formula & symmetry & method & remark & E$_{form}$ [eV atom⁻¹] \\
\hline
CdCoS2 & P-4m2 & SOGGA & not the ground state; doubtful: it includes the strain energy of another functional's geometry & 0.05 \\
KPb2UBr8 & P2/m & r2SCAN+U & - & -1.45 \\